Calculated properties

* a-Si–B–N (59 at.% Si, 26 at.% B and 15 at.% N, 2.320 g/cm3): r2SCAN+rVV10 (remark: a learned potential made the glass) Young's modulus 131.205 GPa, average atomic coordination 3.983, mean bond length 2.057 Å, formation energy 0.000 eV/atom, pressure (−Tr(σ)/3) -2.301 GPa
* a-C-Si-H (38 at.% Si and 8 at.% H, balance C, 2.134 g/cm3): r2SCAN+rVV10 (remark: a learned potential made the glass) Young's modulus 165.744 GPa, mean bond length 1.866 Å, formation energy 0.357 eV/atom, pressure (−Tr(σ)/3) -5.453 GPa
* Ca3Sc4O8 (space group R-3m): r2SCAN Young's modulus 231 GPa
* a-Si–C–N (57 at.% Si, 7 at.% C and 36 at.% N, 2.334 g/cm3): r2SCAN+rVV10 (remark: a learned potential made the glass) Young's modulus 147 GPa, mean bond length 1.934 Å, formation energy -0.486 eV/atom, pressure (−Tr(σ)/3) -6.4 GPa
* a-Si–N (69 at.% Si and 31 at.% N, 2.514 g/cm3): r2SCAN+rVV10 (remark: a learned potential made the glass) Young's modulus 154.693 GPa, average atomic coordination 3.650, mean bond length 2.065 Å, formation energy -0.387 eV/atom, pressure (−Tr(σ)/3) -3.058 GPa
* a-C-H (26 at.% H, balance C, 1.792 g/cm3): r2SCAN+rVV10 (remark: a learned potential made the glass) Young's modulus 121.811 GPa, average atomic coordination 3.132, mean bond length 1.439 Å, formation energy 0.317 eV/atom, pressure (−Tr(σ)/3) 0.198 GPa
* a-Si-H-C-N (17 at.% H, 15 at.% C and 11 at.% N, balance Si, 2.375 g/cm3): r2SCAN+rVV10 (remark: a learned potential made the glass) Young's modulus 136.470 GPa, mean bond length 2.061 Å, formation energy -0.035 eV/atom, pressure (−Tr(σ)/3) -0.303 GPa
* a-Si–B–N (8 at.% Si, 68 at.% B and 24 at.% N, 2.803 g/cm3): r2SCAN+rVV10 (remark: a learned potential made the glass) Young's modulus 390.513 GPa, average atomic coordination 4.650, mean bond length 1.730 Å, formation energy -0.235 eV/atom, pressure (−Tr(σ)/3) 3.297 GPa
* amorphous Si57N28H15 at 2.643 g/cm³: r2SCAN+rVV10 (remark: a learned potential made the glass) Young's modulus 159.406 GPa, average atomic coordination 3.682, mean bond length 2.003 Å, formation energy -0.369 eV/atom, pressure (−Tr(σ)/3) 3.890 GPa